DFT results

r2SCAN meta-GGA gives the 99Ru Mössbauer spectrum of Al3RuLa (P63/mmc) a Ru Mössbauer shift δ (w.r.t. Ru metal) of -0.24 mm/s, a quadrupole coupling eQV_zz at the Ru site of -0.23 mm/s, an electric field gradient Vzz at Ru of -2.93 ×10²¹ V/m² and a Ru-site field-gradient asymmetry parameter of 0.00.
r2SCAN meta-GGA predicts that the 99Ru Mössbauer spectrum of GaRu2Sc3 (P4/mmm) has a Ru Mössbauer shift δ (w.r.t. Ru metal) of -0.10 mm/s, a quadrupole coupling eQV_zz at the Ru site of 0.15 mm/s, an electric field gradient Vzz at Ru of 1.89 ×10²¹ V/m² and a Ru-site field-gradient asymmetry parameter of 0.00.
r2SCAN meta-GGA gives the 99Ru Mössbauer spectrum of RhGeRuO6 (P42nm) a Ru Mössbauer shift δ (w.r.t. Ru metal) of -0.13 mm/s, a quadrupole coupling eQV_zz at the Ru site of 1.42 mm/s, an electric field gradient Vzz at Ru of 18.3 ×10²¹ V/m² and a Ru-site field-gradient asymmetry parameter of 0.22.
r2SCAN meta-GGA predicts that the 99Ru Mössbauer spectrum of RuRhSe4 (P21/c) has a Ru Mössbauer shift δ (w.r.t. Ru metal) of -0.54 mm/s, a quadrupole coupling eQV_zz at the Ru site of -0.35 mm/s, an electric field gradient Vzz at Ru of -4.54 ×10²¹ V/m² and a Ru-site field-gradient asymmetry parameter of 0.22.
r2SCAN+rVV10 gives the 99Ru Mössbauer spectrum of Bi2RuLa5 (Pnma) a Ru Mössbauer shift δ (w.r.t. Ru metal) of 0.30 mm/s, a quadrupole coupling eQV_zz at the Ru site of -0.63 mm/s, an electric field gradient Vzz at Ru of -8.16 ×10²¹ V/m² and a Ru-site field-gradient asymmetry parameter of 0.20.
r2SCAN meta-GGA gives the 99Ru Mössbauer spectrum of Ru2Mg2BaO7 (I4/mmm) a Ru Mössbauer shift δ (w.r.t. Ru metal) of -0.37 mm/s, a quadrupole coupling eQV_zz at the Ru site of -0.44 mm/s, an electric field gradient Vzz at Ru of -5.62 ×10²¹ V/m² and a Ru-site field-gradient asymmetry parameter of 0.00.
r2SCAN meta-GGA predicts that the 99Ru Mössbauer spectrum of RuLiCsF6 (P312) has a Ru Mössbauer shift δ (w.r.t. Ru metal) of -0.33 mm/s, a quadrupole coupling eQV_zz at the Ru site of -1.96 mm/s, an electric field gradient Vzz at Ru of -25.3 ×10²¹ V/m² and a Ru-site field-gradient asymmetry parameter of 0.00.
r2SCAN meta-GGA predicts that the 99Ru Mössbauer spectrum of OsRuLa2P2O2 (P-4m2) has a Ru Mössbauer shift δ (w.r.t. Ru metal) of -0.42 mm/s, a quadrupole coupling eQV_zz at the Ru site of 0.40 mm/s, an electric field gradient Vzz at Ru of 5.14 ×10²¹ V/m² and a Ru-site field-gradient asymmetry parameter of 0.00.